We ran DFT-PBEsol on the hafnium zirconium iridium nitride Hf2Zr3Ir3N in P6_3/mcm and found that its direction-averaged CLTE (PBEsol, full QHA, T = 300 K) is 9.7 ppm/°C and its proportion of the expansion from γ > 0 modes offset by γ < 0 modes at 300 K in PBEsol is 0.0 %. When Ti3In5 in Cmmm is calculated with DFT-r2SCAN, the site magnetic moment (max.) is 0.88 μ_B, the net magnetization is 0.00 T, the abs((N_↑ − N_↓)/(N_↑ + N_↓)) at EF is 0.0 % and the energy of the lowest non-ferromagnetic order relative to the ferromagnetic state is -9.3 meV per magnetic atom. We ran r2SCAN+U on the thallium nickel manganese oxide Tl2NiMnO6 in P2_1/c and found that its calculated band gap is 0.81 eV. We ran DFT-PBE on the Li-Nb-Pt-Cd compound LiNbPtCd in F-43m and found that its D_calc is 10.40 g/cm^3, its decomposition energy ΔEd (compound minus competing phases) is 128 meV atom⁻¹ and its cohesive energy of the solid is 4.05 eV/atom. When the silver nickel fluoride Ag3Ni2F7 in C2/m is calculated with r2SCAN+U (remark: the magnetic order is undecided), the site magnetic moment (max.) is 1.73 μ_B, the net magnetization is 0.28 T and the energy of the lowest non-ferromagnetic order relative to the ferromagnetic state is 0.0 meV per magnetic atom. When Cl4NbOZn in Cm is calculated with r2SCAN+D4, the volume is 22.1 Å³ per atom. When K2SO4 in Fddd is calculated with DFT-HSE06, the calculated direct gap Eg^dir is 6.86 eV. We ran the Bethe-Salpeter equation (on r2SCAN's bands) on Cs2Hf4O9 in C2/m and found that its lowest singlet exciton binding energy from the Bethe–Salpeter equation is 0.898 eV, its splitting between the lowest singlet and the lowest bright exciton is 53 meV, its E(first non-dark singlet) − E(S1) is 53 meV, its first bright exciton's total oscillator strength is 0.16 per nm³, its polarization-maximized oscillator strength of the lowest bright excitonic transition is 0.5 per nm³ and its E(S1) − E(T1) is 28.5 meV. When RhAgCu2 in P4/mmm is calculated with DFT-r2SCAN, the volume is 13.4 Å³ per atom. When the rhodium palladium hydride Rh2Pd4H in P-3m1 is calculated with DFT-r2SCAN, the volume is 12.9 Å³ per atom. We ran r2SCAN+rVV10 on Cs2K2CdP2 in R-3m and found that its volume is 40.0 Å³ per atom. When EuGe2-type BaSi2 is calculated with DFT-r2SCAN, the resistivity ρ at 300 K is 32.7 uOhm cm.